Calculated properties

With r²SCAN+rVV10, we obtain for K2MnP2S6 [P21/c] a valence-band separation E$_{v1}$ − E$_{v2}$ within the VBM spin channel of 0.00 eV.
Calculations on AgBr$_6$K$_4$ [P4/mnc] with r²SCAN+rVV10 yield a valence-band separation E$_{v1}$ − E$_{v2}$ within the VBM spin channel of 0.00 eV.